Simulation summary

HSE06 hybrid DFT run on As₃AlN₃Sb (Cm, #8) finished: unit cell volume (16 atoms) = 263.2 Å³
MACE-MPA-0 (machine-learned potential) run on K₂NiAs₂ (Cmcm, #63) finished: unit cell volume (20 atoms) = 553.3 Å³, volume per atom = 27.67 Å³
DFT (PBEsol) run on CrC (Cmcm) finished: unit-cell volume (8 atoms) = 63.00 Å³
DFT (PBE) run on AgIn (R3̄m, #166) finished: unit cell volume (hexagonal axes, 6 atoms) = 128.6 Å³